{"compound": "ScInS3", "space_group": "Cmc21", "system": "at 300 K", "method": "r2SCAN+rVV10", "median group velocity v_g of the heat carriers in the direction of maximum thermal conductivity [km s⁻¹]": 1.9, "median phonon scattering time for heat-carrying modes in the direction of best heat conduction [ps]": 15}
{"compound": "γ-indium monoselenide", "method": "r2SCAN+rVV10", "average linear TEC at T = 1000 K [×10⁻⁶ K⁻¹]": 10.5, "average linear TEC at T = 1300 K [×10⁻⁶ K⁻¹]": 10.5}
{"compound": "Sc3Ga4Ge2", "space_group": "P-62m", "system": "(10-10) face, 11.9 Å film", "method": "PBEsol", "calculated energy gap [eV]": 0.00}
{"compound": "Ta4NbRh", "space_group": "Cmmm", "method": "r2SCAN", "electron–phonon coupling constant λ": 0.27, "Σλ_ν/λ for the three lowest phonon branches (ν = 1–3) [%]": 20, "critical temperature for superconductivity [K]": 0.00, "anisotropic superconducting transition temperature [K]": 0.00, "phonon-enhanced Sommerfeld coefficient [mJ/(K² mol of formula units)]": 9.0, "Fermi-level density of states g(E_F) summed over spin [per eV per atom]": 0.50}
{"compound": "calcium zinc oxysulfide", "space_group": "Cmc21", "method": "r2SCAN", "frequency of the highest phonon mode [cm^-1]": 613, "highest Γ-point LO phonon wavenumber [cm^-1]": 613, "centroid of the phonon DOS [cm^-1]": 254, "first-moment Debye temperature [K]": 487, "width of the largest phonon bandgap [cm^-1]": 68, "ZPVE [meV/atom]": 47.2}
{"compound": "FeSb2O3Br2", "space_group": "P-1", "method": "r2SCAN+U+rVV10", "calculated energy gap [eV]": 2.46}
{"compound": "SrLaCuSe3", "space_group": "Cmcm", "system": "(010) face, outermost layer a half layer of Sr, subsurface 2 Se", "method": "r2SCAN+rVV10", "perpendicular relaxation of the outermost strontium atoms away from the slab's central plane [Å]": -0.61}
{"compound": "YHfInGa", "space_group": "F-43m", "method": "PBEsol", "softest optical mode frequency at q = 0 (negative if unstable) [cm^-1]": 108.8}
{"compound": "Ca2AlCrF10", "space_group": "P-1", "system": "at 3 GPa", "method": "PBEsol", "magnetic moment [μB per atom]": 0.21}
{"compound": "Sr2Pd2Ga", "space_group": "Fdd2", "method": "r2SCAN", "Pd quadrupolar coupling magnitude [MHz]": 164, "position of the highest-frequency peak in the palladium NQR spectrum [MHz]": 45.6, "main component V_zz of the EFG tensor at Ga [×10²¹ V/m²]": -5.16, "η of the EFG at Ga": 0.42, "Ga quadrupolar coupling magnitude [MHz]": 21.3, "position of the highest-frequency peak in the gallium NQR spectrum [MHz]": 11.0}
{"compound": "Sn5Si2C7", "space_group": "R3m", "method": "TM", "remark": "doubtful: it includes the strain energy of another functional's geometry", "ΔH_f [eV per atom]": 0.66}
{"compound": "In2AlMoO6", "space_group": "R3", "system": "at 300 K", "method": "r2SCAN+U", "a-axis phonon thermal conductivity κ_ph [W m-1 K-1]": 12, "κ_lat (b axis) [W m-1 K-1]": 12, "lattice thermal conductivity κ_l in the c direction [W m-1 K-1]": 11}
{"compound": "HfCoAs", "space_group": "Pnma", "method": "HSE06 + SOC", "300 K conductivity-to-relaxation-time ratio (undoped) [×10¹⁸ per Ω m s]": 13, "600 K conductivity-to-relaxation-time ratio (undoped) [×10¹⁸ per Ω m s]": 18, "900 K conductivity-to-relaxation-time ratio (undoped) [×10¹⁸ per Ω m s]": 25}
{"compound": "γ-zinc chloride", "method": "r2SCAN+rVV10 and r2SCAN", "dimensionless Fröhlich coupling strength for electrons": 2.36, "electron polaron binding energy [meV]": 57, "polaron mass for electrons [m_0]": 0.61, "hole polaron coupling constant (Froehlich alpha)": 5.20, "E_b (hole polaron) [meV]": 133, "mean longitudinal optical phonon energy [meV]": 24}
{"compound": "CaY2ScBi4", "space_group": "P2/m", "method": "r2SCAN+rVV10", "ΔH_f [eV per atom]": -0.97}
{"compound": "FePd5", "space_group": "P-62m", "method": "r2SCAN", "remark": "without LO-TO splitting", "ω_max(Γ) [cm^-1]": 223}
{"compound": "AgPbSeF", "space_group": "P4/nmm", "system": "-1.5% biaxial strain in the (001) plane", "method": "r2SCAN", "softest optical mode frequency at q = 0 (negative if unstable) [cm^-1]": 35.64, "orientationally averaged electronic relative permittivity ε_r,∞": 8.537, "mean long-wavelength refractive index": 2.922}
{"compound": "HfNbIn", "space_group": "I4mm", "method": "PBEsol", "remark": "doubtful: the cell is unstable against strain in DFT", "second-order elastic constant C11 [GPa]": 120.0, "second-order elastic constant C12 [GPa]": 188.4, "second-order elastic constant C13 [GPa]": 100.5, "second-order elastic constant C33 [GPa]": 172.8, "second-order elastic constant C44 [GPa]": 89.64}
{"compound": "Sc2Au2Sn", "space_group": "P4/mbm", "system": "(221) face", "method": "r2SCAN+rVV10", "surface energy γ [J/m2]": 1.46}
{"compound": "Ba3TeSe2", "space_group": "P-3m1", "system": "at 300 K", "method": "r2SCAN+rVV10", "frequency at 50% cumulative lattice thermal conductivity for 100 nm grains [cm^-1]": 59, "frequency at 90% cumulative lattice thermal conductivity for 100 nm grains [cm^-1]": 93}
{"compound": "Pd3Pb2Se2", "space_group": "R-3m", "system": "(0001) face, outermost layer a half layer of Pb, subsurface Se", "method": "r2SCAN", "WF [eV]": 4.51}
{"compound": "CrHBr4", "space_group": "C2/c", "method": "r2SCAN+U+rVV10", "local magnetic moment on Cr [μ_B]": 2.90}
{"compound": "Ni3Sn-type Sc3In", "system": "(10-13) face", "method": "r2SCAN", "surface energy γ [J/m2]": 1.34}
{"compound": "Sr(AsF6)(BF4)", "space_group": "Pnma", "method": "r2SCAN", "B–F nearest-neighbor distance [Å]": 1.39, "As–F nearest-neighbor distance [Å]": 1.71, "Sr–F nearest-neighbor distance [Å]": 2.45}